Calculated properties

When CaAuZn2Pb in I4mm is calculated with DFT (PBEsol), the cell volume (10 atoms) is 217.4 Å³. When Cs2LiLuBr6 in Fm-3m is calculated with r2SCAN+rVV10, the cell volume V (40 atoms) is 1287 Å³ and the volume per atom is 32.18 Å³. When NiSiY in P-6m2, hexagonal is calculated with r2SCAN meta-GGA (remark: doubtful: it relaxed to a cell whose proportions differ from the given one's by over 8%), the unit cell volume (3 atoms) is 54.58 Å³ and the volume per atom is 18.19 Å³. When Sc2I3Br3 in R3 is calculated with DFT-LDA, the volume of the conventional unit cell (hexagonal axes) is 759.2 Å³, the number of formula units Z is 3 and the volume per atom is 31.64 Å³. When NdO<sub>4</sub>Pd<sub>2</sub> in I4<sub>1</sub>/a, tetragonal is calculated with r2SCAN meta-GGA, the cell volume is 351.1 Å³, the number of atoms in the cell is 28 and the volume per atom is 12.54 Å³. When NbP<sub>2</sub>Ta in Imm2, orthorhombic is calculated with SevenNet-l3i5 (machine-learned potential), the unit-cell volume (24 atoms) is 384.7 Å³ and the volume per atom is 16.03 Å³. We ran BEEF-vdW on Al<sub>5</sub>Er<sub>3</sub>O<sub>12</sub> garnet and found that its cell volume V is 1762 Å³ and its number of atoms in the cell is 160. When CuF<sub>6</sub>NaTi in P312, trigonal is calculated with PBEsol+U, the unit cell volume (9 atoms) is 110.9 Å³ and the volume per atom is 12.32 Å³. When BiCaIO<sub>2</sub> in I4mm, tetragonal is calculated with DFT (PBEsol), the unit cell volume is 208.2 Å³ and the number of atoms in the cell is 10. When wolframite-type GaO<sub>4</sub>Ta is calculated with MACE-MPA-0+D3(BJ) (machine-learned potential), the cell volume (Z = 2) is 129.6 Å³ and the volume per atom is 10.80 Å³. When HgO<sub>6</sub>Si<sub>2</sub>Zn in R3, rhombohedral is calculated with DFT (PBEsol), the volume of the conventional unit cell (hexagonal axes) is 270.8 Å³ and the number of formula units Z is 3. When Co<sub>8</sub>FeRuZr<sub>2</sub> in P-4m2, tetragonal is calculated with DFT (PBEsol), the volume of the unit cell is 148.2 Å³, the number of atoms in the cell is 12 and the volume per atom is 12.35 Å³.